Calculations on wurtzite AlSb [P63mc] with SevenNet-l3i5 (machine-learned potential) yield a unit-cell volume of 121.1 Å³ and a number of atoms in the cell of 4. With PBEsol, we obtain for CaCuB [P6̄m2, #187] a cell volume V of 46.87 Å³ and a number of formula units Z of 1. With PBE, we obtain for Ti4Mo2TcAg [P4mm] a cell volume (Z = 1) of 128.9 Å³ and a volume per atom of 16.11 Å³. With r²SCAN0, we obtain for elpasolite Rb₂NaYF₆ a unit cell volume (Z = 4) of 680.4 Å³. With r2SCAN, we obtain for AuAlS2 [R-3m] a conventional cell volume (hexagonal axes, Z = 3) of 232.7 Å³. With SevenNet-l3i5 (machine-learned potential), we obtain for HfSiO₄ [F4̄3m, #216] a unit cell volume (Z = 4) of 561.2 Å³ and a volume per atom of 23.38 Å³. With r2SCAN, we obtain for PuFeAl₄ [Pmma, #51] a cell volume (Z = 2) of 204.8 Å³ and a volume per atom of 17.07 Å³. Calculations on Na8Tl7Ni8SbF48 [P3] with HSE06 yield a volume of the conventional unit cell of 1030 Å³ and a number of formula units Z of 1. With PET-MAD-S 1.6 (machine-learned potential), we obtain for Ti₂Mo₃ [C2/m, #12] a unit cell volume (Z = 2) of 159.6 Å³ and a volume per atom of 15.96 Å³. With r2SCAN, we obtain for Cr₂P [Pnma, #62] a unit cell volume (Z = 4) of 153.5 Å³. Calculations on Ti₂InB₆ [R3̄m, #166] with HSE06 yield a volume of the unit cell (hexagonal axes, Z = 3) of 249.8 Å³. Calculations on SrMg2Sb2 [P-3m1] with r2SCAN yield a unit cell volume of 151.9 Å³ and a number of atoms in the cell of 5. With PBE+D3(BJ), we obtain for Ga3Te2Se [Cm] a volume of the unit cell of 675.0 Å³ and a number of formula units Z of 4. Calculations on Ga₄BSb₅ [I4̄, #82] with vdW-DF3-opt1 yield a cell volume (20 atoms) of 521.8 Å³. With PBEsol, we obtain for Ti3AuN [Pm-3m] a unit cell volume (Z = 1) of 68.30 Å³ and a volume per atom of 13.66 Å³. Calculations on La₃TaS₇ [Cmcm, #63] with r2SCAN yield a volume of the conventional unit cell of 1070 Å³ and a number of formula units Z of 4. With r²SCAN+rVV10, we obtain for C8H8Cl2N4 [P-1] a cell volume V of 455.0 Å³ and a number of atoms in the cell of 44. With HSE06, we obtain for Mg₇Co₂O₉ [Fm3̄m, #225] a volume of the conventional unit cell (Z = 12) of 2020 Å³. Calculations on dysprosium gallium garnet (Dy₃Ga₅O₁₂) with RPBE yield a cell volume V of 1966 Å³ and a number of atoms in the cell of 160. With r²SCAN+U, we obtain for CaMg₃Mn₄O₁₂ [Im3̄, #204] a volume of the conventional unit cell of 380.0 Å³, a number of formula units Z of 2 and a volume per atom of 9.500 Å³. With r2SCAN, we obtain for TiNi₂Pd₆ [C2/m, #12] a volume of the conventional unit cell of 252.4 Å³ and a number of atoms in the cell of 18. Calculations on Lu9Al7O24 [R-3c] with HSE06 yield a volume of the conventional unit cell (hexagonal axes, Z = 6) of 2794 Å³. Calculations on monoclinic double perovskite Sr₂NiTeO₆ with HSE06 yield a unit cell volume of 247.4 Å³, a number of formula units Z of 2 and a volume per atom of 12.37 Å³. With r2SCAN, we obtain for Hf₂Ni₃Ge₄ [Cmce, #64] a unit cell volume of 520.2 Å³ and a number of formula units Z of 4. Calculations on Sr₂BeHfS₅ [Cmc2₁, #36] with r2SCAN yield a unit cell volume of 794.5 Å³ and a number of formula units Z of 4. With PBE, we obtain for NaMg₂As₂H [P3m1, #156] a volume of the unit cell (6 atoms) of 127.4 Å³. Calculations on La₃YSc₄Sb₄ [I4mm, #107] with HISS yield a unit-cell volume (24 atoms) of 665.3 Å³ and a volume per atom of 27.72 Å³. With r2SCAN, we obtain for SrNiAl₄ [Cmcm, #63] a unit cell volume (Z = 4) of 446.9 Å³. With SevenNet-l3i5 (machine-learned potential), we obtain for MgCdO2 [P4/nmm] a volume of the unit cell of 94.90 Å³ and a number of formula units Z of 2. With r²SCAN+U, we obtain for GdGaTiO₅ [Pbam, #55] a volume of the conventional unit cell of 370.2 Å³, a number of formula units Z of 4 and a volume per atom of 11.57 Å³. Calculations on Sr₂FeF₇ [P2₁/c, #14] with r²SCAN+U yield a cell volume of 530.0 Å³ and a number of atoms in the cell of 40. With r²SCAN+D3(BJ), we obtain for Ag₂HgGeSe₄ [I4̄2m, #121] a volume of the conventional unit cell (16 atoms) of 417.9 Å³ and a volume per atom of 26.12 Å³.